Calculated properties

At the r2SCAN shifted to the HSE06 gap level, alpha-potassium bifluoride shows a long-wavelength refractive index of 1.37, an optical permittivity ε_opt of 1.88, a real part of the complex refractive index at 589 nm of 1.37, a birefringence Δn at long wavelengths of 0.020, a birefringence value (Δn) at λ = 589 nm of 0.020 and an Abbe number (νd) of 130. In the lab, KHF2 (I4/mcm) shows a refractive index of 1.352 (at 589 nm, middle principal value).
At the r2SCAN shifted to the HSE06 gap level, Bi2PbCaO6 (space group R3) shows a long-wavelength refractive index of 2.27, an optical permittivity ε_opt of 5.14, a real part of the complex refractive index at 589 nm of 2.38, a birefringence Δn at long wavelengths of 0.068, a birefringence value (Δn) at λ = 589 nm of 0.091 and an Abbe number (νd) of 14.
According to r2SCAN+rVV10 shifted to the HSE06 gap, SrSb2F10 (space group Cc) has a long-wavelength refractive index of 1.55, an optical permittivity ε_opt of 2.41, a real part of the complex refractive index at 589 nm of 1.57, a birefringence Δn at long wavelengths of 0.030, a birefringence value (Δn) at λ = 589 nm of 0.034 and an Abbe number (νd) of 48.
According to r2SCAN shifted to the HSE06 gap, LaSF (space group P63/mmc) has a long-wavelength refractive index of 2.08, an optical permittivity ε_opt of 4.32, a real part of the complex refractive index at 589 nm of 2.16, a birefringence Δn at long wavelengths of 0.074, a birefringence value (Δn) at λ = 589 nm of 0.086 and an Abbe number (νd) of 18. When LaSF (P4/nmm) is measured, the refractive index is 2.06 (at 589 nm, middle principal value).
At the r2SCAN+U shifted to the HSE06 gap level, PaVP2O8 (space group P-3m1) shows a long-wavelength refractive index of 1.87, an optical permittivity ε_opt of 3.49, a real part of the complex refractive index at 589 nm of 2.08, a birefringence Δn at long wavelengths of 0.243, a birefringence value (Δn) at λ = 589 nm of 0.694 and a photon energy at which the direct absorption coefficient reaches 1 μm⁻¹ of 2.30 eV.
According to r2SCAN shifted to the HSE06 gap, PbIrCsH6 (space group P3m1) has a long-wavelength refractive index of 2.16, an optical permittivity ε_opt of 4.68, a real part of the complex refractive index at 589 nm of 2.28, a birefringence Δn at long wavelengths of 0.264, a birefringence value (Δn) at λ = 589 nm of 0.331 and an Abbe number (νd) of 12.
According to r2SCAN+rVV10 shifted to the HSE06 gap, YAgLiCl5 (space group C2/c) has a long-wavelength refractive index of 1.77, an optical permittivity ε_opt of 3.13, a real part of the complex refractive index at 589 nm of 1.80, a birefringence Δn at long wavelengths of 0.050, a birefringence value (Δn) at λ = 589 nm of 0.054 and an Abbe number (νd) of 39.
At the r2SCAN+rVV10 shifted to the HSE06 gap level, Pa2SrCs2S7 (space group I4/mmm) shows a long-wavelength refractive index of 2.36, an optical permittivity ε_opt of 5.59, a real part of the complex refractive index at 589 nm of 2.65, a birefringence Δn at long wavelengths of 0.071, a birefringence value (Δn) at λ = 589 nm of 0.022 and a photon energy at which the direct absorption coefficient reaches 1 μm⁻¹ of 2.53 eV.
According to r2SCAN shifted to the HSE06 gap, SnPtSe (space group Pca21) has a long-wavelength refractive index of 4.37, an optical permittivity ε_opt of 19.1, a real part of the complex refractive index at 589 nm of 4.90, a birefringence Δn at long wavelengths of 0.058, a birefringence value (Δn) at λ = 589 nm of 0.240 and a photon energy at which the direct absorption coefficient reaches 1 μm⁻¹ of 1.25 eV.
At the r2SCAN+rVV10 shifted to the HSE06 gap level, cubic Na3SbSe4 (space group I-43m) shows a long-wavelength refractive index of 2.41, an optical permittivity ε_opt of 5.81, a real part of the complex refractive index at 589 nm of 2.66, a photon energy at which the direct absorption coefficient reaches 1 μm⁻¹ of 2.58 eV, a computed absorption onset relative to the band gap of 0.65 eV and a photon energy at which the direct absorption coefficient reaches 10 μm⁻¹ of 2.94 eV.
According to r2SCAN+U shifted to the HSE06 gap, Fe15O16 (space group C2/m) has a long-wavelength refractive index of 2.23, an optical permittivity ε_opt of 4.98, a real part of the complex refractive index at 589 nm of 2.38, a birefringence Δn at long wavelengths of 0.166, a birefringence value (Δn) at λ = 589 nm of 0.277 and a photon energy at which the direct absorption coefficient reaches 1 μm⁻¹ of 2.59 eV.
At the r2SCAN shifted to the HSE06 gap level, cesium hexafluorotitanate (space group P-3m1) shows a long-wavelength refractive index of 1.55, an optical permittivity ε_opt of 2.41, a real part of the complex refractive index at 589 nm of 1.56, a birefringence Δn at long wavelengths of 0.016, a birefringence value (Δn) at λ = 589 nm of 0.017 and an Abbe number (νd) of 62.
According to r2SCAN+rVV10 shifted to the HSE06 gap, BiRbCs2Cl6 (space group P21/c) has a long-wavelength refractive index of 1.74, an optical permittivity ε_opt of 3.04, a real part of the complex refractive index at 589 nm of 1.78, a birefringence Δn at long wavelengths of 0.012, a birefringence value (Δn) at λ = 589 nm of 0.013 and an Abbe number (νd) of 26.
According to r2SCAN shifted to the HSE06 gap, RuCuLaBaO6 (space group P1) has a long-wavelength refractive index of 2.54, an optical permittivity ε_opt of 6.45, a real part of the complex refractive index at 589 nm of 2.80, a birefringence Δn at long wavelengths of 0.230, a birefringence value (Δn) at λ = 589 nm of 0.413 and a photon energy at which the direct absorption coefficient reaches 1 μm⁻¹ of 2.56 eV.
According to r2SCAN+rVV10 shifted to the HSE06 gap, C14H12O2 (space group P-1) has a long-wavelength refractive index of 1.80, an optical permittivity ε_opt of 3.23, a real part of the complex refractive index at 589 nm of 1.85, a birefringence Δn at long wavelengths of 0.316, a birefringence value (Δn) at λ = 589 nm of 0.359 and an Abbe number (νd) of 21.
At the r2SCAN shifted to the HSE06 gap level, Mg2CaAsP (space group P3m1) shows a long-wavelength refractive index of 2.74, an optical permittivity ε_opt of 7.53, a real part of the complex refractive index at 589 nm of 3.06, a birefringence Δn at long wavelengths of 0.060, a birefringence value (Δn) at λ = 589 nm of 0.096 and a photon energy at which the direct absorption coefficient reaches 1 μm⁻¹ of 2.85 eV.